Compound  Space group  Method  Remark  Result
FePSe₃  R3̄  r²SCAN+rVV10  doubtful: it relaxed to a cell whose proportions differ from the given one's by over 8%  volume of the conventional unit cell (hexagonal axes, Z = 6) 600.1 Å³
Ge₇InZr₄  I4̄m2  r2SCAN meta-GGA  -  volume of the conventional unit cell 448.6 Å³; number of formula units Z 2
AlAuLa  Imm2  GGA-PBEsol  -  volume of the conventional unit cell 272.7 Å³; number of atoms in the cell 12
CaLa₂O₆V  R3̄  MACE-MPA-0 (machine-learned potential)  -  volume of the conventional unit cell (hexagonal axes, 30 atoms) 411.4 Å³